Simulation summary

TiSi3O8 (C222) by GGA-PBEsol -> unit-cell volume (Z = 2) 224.6 Å³, volume per atom 9.360 Å³
Ag2Au (I4/mmm) by MACE-MPA-0 (machine-learned potential) -> unit-cell volume (6 atoms) 107.8 Å³, volume per atom 17.97 Å³
NiAu5Ag2 (I4/mmm) by GGA-PBEsol -> unit-cell volume 256.9 Å³, number of atoms in the cell 16, volume per atom 16.05 Å³
cubic CaRuO3 by r²SCAN+rVV10 -> unit-cell volume 58.43 Å³, number of formula units Z 1
Ta2O5 (Cmmm) by PBE+D3(BJ) -> unit-cell volume (14 atoms) 196.1 Å³
Pd5Ag2Se (I4mm) by vdW-DF-C09 -> unit-cell volume 252.3 Å³, number of formula units Z 2
antifluorite K2Se by vdW-DF3-opt2 -> unit-cell volume 442.2 Å³, number of atoms in the cell 12
V2ZnGa (P4/mmm) by r²SCAN -> unit-cell volume 56.12 Å³, number of formula units Z 1, volume per atom 14.03 Å³
Cu3In2Sb (Amm2) by SevenNet-0 (machine-learned potential) -> unit-cell volume 230.0 Å³, number of atoms in the cell 12
Pb4S2SeTe (Cm) by PET-OMAD-S (machine-learned potential) -> unit-cell volume 451.5 Å³, number of formula units Z 2
rhombohedral Bi (R-3m) by GGA-PBE -> unit-cell volume (hexagonal axes) 221.0 Å³, number of atoms in the cell 6, volume per atom 36.84 Å³
clinopyroxene MnGeO3 by MACE-MPA-0 (machine-learned potential) (remark: not the ground state) -> unit-cell volume 500.0 Å³, number of atoms in the cell 40, volume per atom 12.50 Å³